DFT results

[r²SCAN+rVV10] CeCsSiSe4 [#19]: E_above_hull = 0.0 meV per atom, crystal binding energy relative to isolated atoms = 4.45 eV atom⁻¹, ρ_calc = 4.73 g cm⁻³; vs lab value: CeCsSiSe4 (phase not stated): density 4.727 g/cm³ (single crystal, orthorhombic, calculated from X-ray cell)
[r²SCAN+rVV10] La2CaSe4 [#122]: E_above_hull = 6 meV per atom, crystal binding energy relative to isolated atoms = 5.41 eV atom⁻¹, ρ_calc = 5.75 g cm⁻³
[r²SCAN+rVV10] SnK3Rb3I8 [#166]: E_above_hull = 21 meV per atom, crystal binding energy relative to isolated atoms = 2.81 eV atom⁻¹, ρ_calc = 3.50 g cm⁻³, heat of formation with spin-orbit effects included = -1.442 eV atom⁻¹
[r²SCAN+rVV10] Cs2Np2VSe6 [C2/m]: E_above_hull = 39 meV per atom, crystal binding energy relative to isolated atoms = 4.49 eV atom⁻¹, ρ_calc = 5.85 g cm⁻³, heat of formation with spin-orbit effects included = -1.523 eV atom⁻¹
[r²SCAN+rVV10] AgAlCl4 (silver tetrachloroaluminate) [#82]: E_above_hull = 14 meV per atom, crystal binding energy relative to isolated atoms = 3.48 eV atom⁻¹, ρ_calc = 2.88 g cm⁻³
[r2SCAN] PdRbCs2F6 [#139]: E_above_hull = 3 meV per atom, crystal binding energy relative to isolated atoms = 3.62 eV atom⁻¹, ρ_calc = 4.67 g cm⁻³; vs lab value: density 4.8 g/cm³ (tetragonal, 298 K, X-ray)
[r²SCAN+U] BaCrUO6 [C2]: E_above_hull = 113 meV per atom, ρ_calc = 6.05 g cm⁻³
[r2SCAN] Sr3MoO6 [R-3]: E_above_hull = 27 meV per atom, crystal binding energy relative to isolated atoms = 5.65 eV atom⁻¹, ρ_calc = 4.74 g cm⁻³
[r²SCAN+U] CuTeF6 [Cc]: E_above_hull = 65 meV per atom, ρ_calc = 4.41 g cm⁻³, heat of formation with spin-orbit effects included = -2.034 eV atom⁻¹
[r²SCAN+U+rVV10] Mn2CuO6 [#162]: E_above_hull = 179 meV per atom, ρ_calc = 4.81 g cm⁻³
[r²SCAN+rVV10] Ag3HBr4 [#4]: E_above_hull = 58 meV per atom, crystal binding energy relative to isolated atoms = 2.56 eV atom⁻¹, ρ_calc = 5.52 g cm⁻³
[r2SCAN] BiB3S6 [#1]: E_above_hull = 92 meV per atom, crystal binding energy relative to isolated atoms = 4.25 eV atom⁻¹, ρ_calc = 4.11 g cm⁻³, heat of formation with spin-orbit effects included = -0.366 eV atom⁻¹
[r²SCAN+rVV10] C6H18Cl4CoN2 [#2]: E_above_hull = 49 meV per atom, crystal binding energy relative to isolated atoms = 3.92 eV atom⁻¹, ρ_calc = 1.62 g cm⁻³
[r²SCAN+U+rVV10] VOBr (vanadium(III) oxybromide) [#59]: E_above_hull = 0.0 meV per atom, ρ_calc = 4.51 g cm⁻³; vs lab value: density 4.53 g/cm³ (X-ray density)
[r²SCAN+rVV10] RuPbTlCl6 [#163]: E_above_hull = 90 meV per atom, crystal binding energy relative to isolated atoms = 3.29 eV atom⁻¹, ρ_calc = 4.58 g cm⁻³, heat of formation with spin-orbit effects included = -1.004 eV atom⁻¹
[r²SCAN+rVV10] ScBiS2 [#1]: E_above_hull = 54 meV per atom, crystal binding energy relative to isolated atoms = 4.65 eV atom⁻¹, ρ_calc = 5.26 g cm⁻³, heat of formation with spin-orbit effects included = -1.408 eV atom⁻¹